* calcium lanthanum gallium sulfide CaLaGaS4 (space group P21/m): HSE E_f -1.7 eV per atom
* lanthanum nickel arsenide LaNiAs (space group P63/mmc): DFT-LDA E_f -1.1 eV per atom
* In2TeSe2 (space group I41md): r²SCAN+rVV10 E_f -0.6 eV per atom
* strontium palladium silicide Sr2Pd3Si (space group R-3m): r²SCAN E_f -0.7 eV per atom
* TiRu2Al3 (space group P4/mmm): GGA-PBEsol E_f -0.6 eV per atom
* Rh7Al3 (space group C2/m): PET-MAD-S 1.6 (machine-learned potential) E_f -0.6 eV per atom
* nordgauite (MnAl2(PO4)2F2·5H2O): r²SCAN+U E_f -2.1 eV per atom
* In2BP2Sb (space group P3m1): HSE E_f 0.3 eV per atom
* zirconium nickel silicide Zr2Ni3Si4 (space group Cmce): r²SCAN E_f -0.8 eV per atom
* Pd5Al6 (space group P-3m1): r²SCAN E_f -0.8 eV per atom
* intermetallic Sc2PdCu2 (space group I4/mmm): r²SCAN E_f -0.5 eV per atom
* intermetallic Mn2Fe5Pt (space group P4mm): DFT-LDA (remark: doubtful: it includes the strain energy of another functional's geometry) E_f 0.1 eV per atom